When Be5MnP4 in I-4, No. 82 is calculated with r2SCAN+rVV10, the magnetic moment is 0.00 μB per atom.